DFT results

1. WMoO6 (space group P4mm): DFT (PBE) volume of the unit cell 115.5 Å³, number of formula units Z 1
2. InSbS2Se (space group P21/m): PET-OMat-S+D3(BJ) (machine-learned potential) volume of the conventional unit cell (10 atoms) 253.7 Å³
3. BaCaMg2In2 (space group P-3m1): r²SCAN-L volume of the conventional unit cell 185.4 Å³, number of atoms in the cell 6
4. MgCd4ZnTe6 (space group Cm): r2SCAN meta-GGA volume of the unit cell 811.8 Å³, number of atoms in the cell 24